{"formula": "β-Mo2N(001) on a palmierite-type Ba3V2O8(0001) substrate", "xc": "r2SCAN+rVV10", "remark": "this method failed a lab check: work of separation", "work per unit area to separate the interface into two free surfaces [J/m2]": 0.544}
{"formula": "tetragonal MnCoPd6", "sg": "No. 123", "case": "neutral O interstitial, 32-atom cell", "xc": "DFT-r2SCAN", "remark": "doubtful", "total spin moment m_s of the cell [μ_B]": 32.36}
{"formula": "orthorhombic In4AlP4As", "sg": "No. 44", "case": "-1.5% biaxial strain in the (010) plane", "xc": "DFT-PBEsol", "frequency of the lowest Γ-point optical mode (negative values denote imaginary frequencies) [cm-1]": 48.81}
{"formula": "triclinic TlCeH2Br8", "sg": "No. 2", "xc": "r2SCAN+rVV10", "cell volume per atom [A^3/atom]": 30.7}